First-principles data

Q: What does GFN1-xTB (tight binding) give for monoclinic AlGa3N4 (Cm) (ordered, space group Cm, 42% unlike pairs)?
A: The ΔE relative to the Cm ordered structure (33% unlike pairs) is -5.217 meV/atom.